DFT results

[r²SCAN] Eu2Be2GeO7 (space group P-42_1m, No. 113), Mössbauer hyperfine parameters of 151Eu: isomer shift (IS) at the Eu site relative to EuF3 = 1.1 mm/s
[r²SCAN] Eu2Ru2O7 (space group Fd-3m, No. 227), Mössbauer hyperfine parameters of 151Eu: isomer shift (IS) at the Eu site relative to EuF3 = -1.6 mm/s